DFT results

Ag2 Ga1 In1 Te4 (I$\bar{4}$), (101) facet
functional: HSE06, as a correction to r2SCAN+rVV10
surface ionisation energy by HSE06: 5.37 eV
surface electron affinity by HSE06 at the most stable face: 4.10 eV